Calculations on rhombohedral lithium osmium silver oxide LiOs₂AgO₆ (#155) with PET-OMat-S (machine-learned potential) yield a volume of the conventional unit cell (hexagonal axes) of 330.1 Å³ and a number of formula units Z of 3. Calculations on RbNaAu2SeS (Amm2) with DFT-PBEsol yield a volume of the unit cell of 338.0 Å³ and a number of atoms in the cell of 12. Calculations on ScAg2 (I4/mmm) with DFT-r2SCAN yield a unit cell volume of 111.4 Å³, a number of atoms in the cell of 6 and a volume per atom of 18.56 Å³. Calculations on orthorhombic Mn₃Al₄ intermetallic (#71) with revTPSS yield a unit cell volume of 182.7 Å³ and a number of atoms in the cell of 14. Calculations on monoclinic Rh₂Zn₂Al₇ intermetallic (#12) with DFT-r2SCAN yield a unit cell volume (22 atoms) of 326.7 Å³. With DFT-PBE, we obtain for Sm2Fe2In (P4/mbm) a unit cell volume (Z = 2) of 218.1 Å³. Calculations on InSbS3 (C2/m) with PBE+D3(BJ) yield a cell volume V of 454.3 Å³ and a number of atoms in the cell of 20. With DFT-r2SCAN, we obtain for cubic indium gallium phosphide In₃GaP₄ (#221) a unit-cell volume of 159.0 Å³, a number of formula units Z of 1 and a volume per atom of 19.87 Å³. With DFT-r2SCAN, we obtain for Au4In2Sn3BiSb2 (I-42m) a unit cell volume (Z = 2) of 618.0 Å³ and a volume per atom of 25.75 Å³. Calculations on AlBN2 (Pmm2) with r2SCAN+D3(BJ) yield a cell volume V (Z = 4) of 186.0 Å³. With DFT-PBEsol, we obtain for tetragonal francium silver gold chloride Fr₂AgAuCl₆ (#139) a unit-cell volume of 582.9 Å³, a number of formula units Z of 2 and a volume per atom of 29.15 Å³. Calculations on cubic RuCu₂Al intermetallic (#225) with MACE-MPA-0 (machine-learned potential) yield a volume of the conventional unit cell of 208.1 Å³, a number of formula units Z of 4 and a volume per atom of 13.00 Å³. Calculations on tetragonal Pd₄Cu₅ intermetallic (#139) with WC yield a conventional cell volume of 232.9 Å³, a number of formula units Z of 2 and a volume per atom of 12.94 Å³. With DFT (LDA), we obtain for CsGaS2 (R-3m) a conventional cell volume (hexagonal axes, 12 atoms) of 271.5 Å³. With MACE-MPA-0 (machine-learned potential), we obtain for monoclinic calcium scandium indium oxide Ca₂ScIn₃O₈ (#8) a unit cell volume (Z = 2) of 360.5 Å³. With PET-OMAD-S (machine-learned potential), we obtain for In3GaTe4 (Pmmm) a volume of the unit cell (8 atoms) of 223.6 Å³.